DFT results

Compound, Space group, Case, Theory, Remark, Result, measured
TaNi2Al5(1 0 0) surface, I4/mmm, 5.9 Å slab, HSE06 hybrid DFT, -, theoretical band gap 0.00 eV, -
Sc3Ir4Al, Pmmm, -, r2SCAN meta-GGA, -, resistivity times mean free path along worst axis 115 ×10⁻¹⁶ Ω m², -
zirconia, Pnma, -, r2SCAN meta-GGA, -, highest polar longitudinal frequency 736 cm-1, "ZrO2 (fluorite, Fm-3m): zone-centre LO phonon = 680 cm⁻¹"
CrMoO4F, P4/nmm, -, r2SCAN+U, -, electron density of states mass 4.3 m_e; effective density of conduction states at 300 K 2.2e+20 per cm³; distance to the next conduction band of its spin 0.01 eV; hole mass 3.4 m_e; hole density of states mass 4.8 m_e; effective density of valence states at 300 K 2.6e+20 per cm³, -
LiTeI4, Cccm, -, r2SCAN+rVV10, -, plasma frequency 4.13 eV; rms Fermi velocity 12.5 ×10⁵ m/s; resistivity times mean free path 36.2 ×10⁻¹⁶ Ω m²; lowest plasma frequency 0.29 eV; highest plasma frequency 5.08 eV; resistivity times mean free path along best axis 24.0 ×10⁻¹⁶ Ω m², -
BaPd3Au2, P6/mmm, -, r2SCAN meta-GGA, -, bulk modulus 105 GPa, -
Fr3NbTeS3, R3m, -, r2SCAN+rVV10 shifted to the HSE06 gap, -, onset of direct absorption at 1 per μm 3.01 eV; theoretical onset above band gap 0.06 eV; onset of direct absorption at 10 per μm 3.14 eV; direct absorption at 589 nm 0.00 per μm; efficiency of an ideal solar cell 0.5 μm thick by direct absorption 4.3 %, -
Fe3GaAl2, P4/mmm, -3.6% biaxial strain in the (001) plane, PBEsol+SOC, -, "density of states within about 0.2 eV of the Fermi level 1.081 states/eV per atom; largest spin moment on one atom 0.784 μB; largest orbital moment on one atom, in size 0.037 μB", -
Mg4Ir2AlSi, P-6m2, -, r2SCAN meta-GGA, -, resistivity times mean free path along worst axis 54.2 ×10⁻¹⁶ Ω m², -
Ba2MoO5, P1, -, r2SCAN meta-GGA, signs depend on the cell's orientation, Pockels coefficient (r42) -0.02 pm/V; Pockels coefficient (r12) -0.02 pm/V; Pockels coefficient (r23) -0.02 pm/V; Pockels coefficient (r32) -0.01 pm/V; Pockels coefficient (r61) 0.00 pm/V; Pockels coefficient (r13) 0.00 pm/V, -
FeIr2(1 1 0) surface, Immm, -, r2SCAN meta-GGA, -, work function 5.27 eV, -
Ba2PtIn3, Cm, -, r2SCAN meta-GGA, "metallic, and in good metals electrons carry most of the heat", electronic thermal conductivity by Wiedemann Franz at 300 K (PBEsol) 12 W/(m K); bulk over shear modulus 2.41; longitudinal sound speed 2.82 km/s; transverse sound speed 1.46 km/s; mean sound speed 1.63 km/s; Debye temperature 155 K; minimum lattice thermal conductivity 0.33 W/(m K), -
monolayer WSe2 on TaN(100), -, -, r2SCAN+rVV10, -, spacing 2.88 Å; work function of the contact 3.12 eV; change of vacuum level on adding the sheet 0.814 eV, -
Cu3MnTe2S2, Cmm2, -, r2SCAN+SOC, -, "orbital moments (spins along b, Mn) 0.075 μB", -
Ba2SeS, R-3m, F_S center, HSE06 hybrid DFT, further charges may be stable, transition level above valence band (+1/0) 2.87 eV; transition level below conduction band (+1/0) 0.04 eV, -
melilite-type barium magnesium disilicate(0 0 1) surface, -, "outermost layer 2 Ba, subsurface 2 O", r2SCAN meta-GGA, -, outer atoms move out from slab middle (Ba) -0.38 Å, -